crystal & space group & method & total magnetic moment [μB per formula unit] \\
\hline
monoclinic SSb & C2/c, no. 15 & GGA-PBEsol & 0.00 \\